Calculated properties

- monoclinic InGa₂Bi₃ (space group P2/m): PBEsol calculated energy band gap 0.00 eV
- trigonal Ge₂Sb₂Se₅ (space group P3̄m1): r²SCANh average volume per atom 25.5 Å³/atom
- Al2Se3 (space group Cc): r2SCAN (remark: signs depend on the cell's orientation) electrooptic constant r33 1.65 pm/V, electrooptic constant r13 -1.64 pm/V, electrooptic constant r51 -0.84 pm/V, electrooptic constant r42 -0.72 pm/V, electrooptic constant r23 -0.49 pm/V, electrooptic constant r53 0.42 pm/V
- triclinic BaAl₂(P₂O₇)₂ (space group P1̄): r2SCAN formation enthalpy -2.83 eV atom⁻¹
- orthorhombic Y₃Pd₂Ge₃ (space group Cmcm): r2SCAN L* (CIELAB colour) 73, a* value 2, CIE b* 1, chroma (C*_ab) 2
- Ta5VMn4 (space group P4/mmm): r2SCAN main component V_zz of the EFG tensor at V 2.00 ×10²¹ V/m², (V_xx − V_yy)/V_zz at the V site 0.00, size of the V NMR quadrupolar coupling C_Q 2.52 MHz, highest nuclear quadrupole resonance frequency of vanadium 0.540 MHz
- Tl2Sc2SnS6 (space group C2/m): r2SCAN r²SCAN bandgap excluding SOC 0.78 eV
- 2H-tungsten(IV) selenide, Ta_W-Cl_Se associate: HSE06 net spin moment at charge 0 0 μ_B
- tetragonal Au₂InAg₂Sb (space group P4̄m2): PBEsol formation enthalpy -0.02 eV atom⁻¹
- monoclinic Pd₆AgBi₂ (space group C2/m): r2SCAN electronic density of states at the Fermi level N(E_F) 0.39 per eV per atom
- CdSnP₂(110)/CuBS₂(110) heterostructure: r²SCAN+rVV10 with HSE06 band edges barrier height for holes going from the film to the substrate 0.444 eV, barrier height for electrons going from the substrate to the film -1.09 eV
- cubic YAg₂Al (space group Fm3̄m): r2SCAN formation enthalpy -0.34 eV atom⁻¹